First-principles data

## Fe₁₄CoNi [Cmmm], (001)-plane biaxial strain: -1%
PBEsol results
longest Co bond length in the first coordination shell: 2.409 Å
out-of-plane strain ε_⊥ for the (001) orientation: 0.679 %